crystal; space group; functional; remark; result
BaAuCu2; R-3m, #166; PET-OMat-S (machine-learned potential); -; "unit cell volume (hexagonal axes) 284.7 Å³; number of atoms in the cell 12"
SrHfPd2Al; I-4m2, #119; MS1; -; unit cell volume (Z = 2) 217.2 Å³
Sc2CuGa3; P3m1, #156; HSE06; -; "unit cell volume 104.4 Å³; number of formula units Z 1"
NaLaO(OH)2; Fmmm, #69; HSE06; -; "unit cell volume 747.6 Å³; number of formula units Z 8"
CsScTe3; Cmcm, #63; r²SCAN; -; "unit cell volume 775.2 Å³; number of formula units Z 4"
MgCd2SSe2; Cmc21, #36; HSE06; -; unit cell volume (Z = 4) 643.1 Å³
C7H5BrO3; P-1, #2; r2SCAN+rVV10; -; "unit cell volume 348.8 Å³; number of atoms in the cell 32"
Ta3SnO6; P63/mcm; GGA-PBE; -; "unit cell volume (20 atoms) 289.1 Å³; volume per atom 14.45 Å³"
ordered CdS0.5Te0.5; P3m1, #156; PET-OMat-S (machine-learned potential); -; "unit cell volume (4 atoms) 124.2 Å³; volume per atom 31.04 Å³"
Mn3Fe3Co2Pt2; P4mm; BEEF-vdW; doubtful: it relaxed to a cell whose proportions differ from the given one's by over 8%; "unit cell volume 130.8 Å³; number of atoms in the cell 10"
Nd2IrAg; P21/m, #11; r²SCAN; -; unit cell volume (8 atoms) 198.4 Å³
NiPtAg12; P-1, #2; r²SCAN; -; "unit cell volume 232.3 Å³; number of atoms in the cell 14"
Cu3CoF6; P21/c; PBE+U; -; "unit cell volume 253.4 Å³; number of atoms in the cell 20"
Sc2O; P63mc; r²SCAN; -; unit cell volume (Z = 2) 93.43 Å³
CsLiGeF6; P312, #149; r²SCAN; -; "unit cell volume 150.2 Å³; number of formula units Z 1; volume per atom 16.69 Å³"
C10H11Br3N4NiO; P-1, #2; r2SCAN+rVV10; -; "unit cell volume 715.8 Å³; number of atoms in the cell 60"
CdZnTe2; P3m1, #156; PET-MAD-S 1.6 (machine-learned potential); -; "unit cell volume 127.1 Å³; number of formula units Z 1; volume per atom 31.77 Å³"
Mg4RhNi; P4/mmm, #123; GGA-PBEsol; -; "unit cell volume 99.68 Å³; number of formula units Z 1"
Sc2GaN3; I4/mmm, #139; GGA-PBEsol; -; "unit cell volume 128.5 Å³; number of formula units Z 2; volume per atom 10.71 Å³"
PbSrF4; R-3m, #166; GGA-PBEsol; doubtful; unit cell volume (hexagonal axes, 18 atoms) 297.4 Å³
ZnCdSb2P2; P1, #1; GGA-PBEsol; -; unit cell volume (6 atoms) 143.7 Å³
NiAs-type CrTe; -; MACE-MPA-0 (machine-learned potential); -; unit cell volume (4 atoms) 93.31 Å³
Ca2TeO; P4/mmm, #123; SOGGA; -; "unit cell volume 95.31 Å³; number of formula units Z 1"
CaHfCu2; P4/mmm, #123; r²SCAN; -; "unit cell volume 76.78 Å³; number of atoms in the cell 4"